compound  space group  system  method  remark  result
ZnGaSnSb3  Imm2  -  r2SCAN+rVV10  -  Δa/a0 in percent at a ΔV/V0 of 1% 0.33; percentage b-axis strain at 1% volumetric strain 0.34; percent expansion of the c axis for 1% volume expansion 0.33
VCrGa  I4mm  -  r2SCAN  -  V–Cr nearest-neighbor distance 2.55 Å; Cr–Ga nearest-neighbor distance 2.65 Å
Sc2BiSe  R-3m  -  PBEsol+SOC  -  average DOS within approximately ±0.2 eV of the Fermi level 0.544 states/eV per atom; Fermi velocity averaged over the Fermi surface 4.240 10⁵ m/s
LaSc2Pd9  P4/mmm  -  r2SCAN  -  reflectivity at 450 nm 61 %; reflectivity at 550 nm 57 %; reflectivity at 633 nm 51 %; reflectivity at 650 nm 50 %
CaRh2Ga  P63/mmc  -  r2SCAN  -  hyperbolic bandwidth 0.00 eV; mean interband ε″ (800–2500 nm) 45
Sr2Ag2ZrS5  C2/m  (010) surface, 7.7 Å film  HISS  doubtful: it includes the strain energy of another functional's geometry  specific surface energy 0.60 J/m²
BaPdSe2  Cmcm  -  r2SCAN+rVV10  -  elastic stiffness constant C44 12.4 GPa; elastic stiffness constant C55 16.1 GPa; elastic stiffness constant C66 27.5 GPa
Cu5Au2Ga  I4/mmm  -  r2SCAN  -  imaginary part of the interband dielectric function at 0.5 eV 92; imaginary part of the interband dielectric function at 0.75 eV 32; imaginary part of the interband dielectric function at 1 eV 16; imaginary part of the interband dielectric function at 1.25 eV 14; imaginary part of the interband dielectric function at 1.5 eV 11; imaginary part of the interband dielectric function at 2 eV 5.0
TaMoS4  Cm  -  r2SCAN+rVV10  -  elastic stiffness constant C44 78.3 GPa; elastic stiffness constant C55 18.0 GPa; elastic stiffness constant C66 16.8 GPa; elastic stiffness constant C15 1.7 GPa; elastic stiffness constant C25 -9.6 GPa; elastic stiffness constant C35 -24.7 GPa
(211)-oriented Ho5Mg24 surface  I-43m  terminated by 2 Mg over Ho2Mg2  r2SCAN  -  E_vac − EF 3.39 eV
V2P4S13  P-1  -  r2SCAN+rVV10  -  root-mean-square displacement of vanadium atoms along a at 298 K 0.116 Å; root mean square displacement (RMSD) of V along the crystallographic b axis at 298 K 0.109 Å; rms vibrational amplitude of vanadium in the c direction at 298 K 0.109 Å; root-mean-square displacement of phosphorus atoms along a at 298 K 0.124 Å; root mean square displacement (RMSD) of P along the crystallographic b axis at 298 K 0.107 Å; rms vibrational amplitude of phosphorus in the c direction at 298 K 0.117 Å
In2AsO4I  P-1  N(O)  the study of a defect (r2SCAN+rVV10, against HSE06's band edges)  -  E_form (mid-gap Fermi level, growth conditions favoring the defect) 2.80 eV